Sc4GeSe2S [P2/m, no. 10] by r2SCAN meta-GGA => bulk modulus 88 GPa
Li3FeAl2O6 [P43212], neutral O vacancy by r2SCAN+U => change in total supercell magnetisation on introducing a vacancy -2 μB
K2Ca6Si4O15 [P2/c] by r2SCAN meta-GGA => zz component of the K electric-field-gradient tensor in its principal axis system 2.11 ×10²¹ V/m², electric field gradient asymmetry η at the potassium nucleus 0.37, K quadrupolar coupling magnitude 3.08 MHz, K NQR frequency ν_NQR (highest line) 1.58 MHz
Cs3Ce2ScS6 [C2/m, no. 12] by r2SCAN+rVV10 => b-axis electron effective mass 0.63 m₀, electron mass in a direction 6° away from the perpendicular to the b–c plane 0.65 m₀, effective mass of electrons at an angle of 6° to the crystallographic c axis 0.73 m₀
ordered W0.75Mo0.25 [Fm-3m, no. 225] by HISS => mean magnitude of the group velocity on the Fermi surface 6.780 10⁵ m/s
YCoB [P4/nmm, no. 129] by r2SCAN+rVV10 => average interband ε₂ between 800 and 2500 nm 20
ordered In0.5Ga0.5P [Cm, no. 8], (010) face, 8.0 Å thick by HSE06 hybrid DFT => surface energy σ 0.71 J/m²
Rb2KAu3Bi2 [R-3m, no. 166] by r2SCAN+rVV10 => calculated E_g^dir 1.38 eV, calculated energy gap including spin-orbit interaction 0.94 eV
Sr2Al2O5 [Ima2, no. 46] by HSE06 hybrid DFT => static dielectric constant 15.9
ordered In1.5Ga0.5O3 [R-3, no. 148], V_{O}, Wyckoff position 18f (0.02, 0.2, 0.4) by DD-RSH-CAM (remark: further charges may be stable) => (+2/+1) CTL above the VBM 3.62 eV, (+2/+1) CTL below the CBM 0.48 eV, (+1/0) CTL above the VBM 3.70 eV, (+1/0) CTL below the CBM 0.39 eV
Ba3CoSb2O9 [P63/mmc], (10-10) surface, ending in half a plane of Ba2Co2 over O, from the bulk band edges by HSE06 hybrid DFT => surface ionization potential (IP) 4.88 eV
Y4CSe [C2/c, no. 15] by r2SCAN meta-GGA => calculated band gap 0.00 eV
C9H5N [P-1, no. 2] by r2SCAN+SOC => spin splitting of the valence band 0.00 meV, linear spin-splitting coefficient for holes 0.00 eV Å, spin splitting of the conduction band 0.00 meV, CB spin-splitting coefficient α 0.00 eV Å
RuAl(100) [Pm-3m] deposited on NiO(100) [Fm-3m] by r2SCAN+rVV10 with HSE06 band edges (remark: this method failed a lab check: a barrier's change between two metals on one substrate) => Schottky barrier to the conduction band 1.57 eV, Schottky barrier to the valence band 3.05 eV
wurtzite gallium monophosphide by r2SCAN+SOC => a-axis electrical conductivity per relaxation time σ/τ of the undoped material at 900 K 0.00045 ×10¹⁸ per Ω m s, c-axis electrical conductivity per relaxation time σ/τ of the undoped material at 900 K 0.00029 ×10¹⁸ per Ω m s
ordered Ge0.3125Si0.6875 [Cm, no. 8], Ga_{Ge}, Wyckoff position 2a at (0.87, 0, 0.06), chemical potentials most favourable to the defect by r2SCAN with HSE06 band edges => E_f(q = 0, E_F = E_VBM) 0.70 eV, E_f(q = -1, E_F = E_VBM) 0.72 eV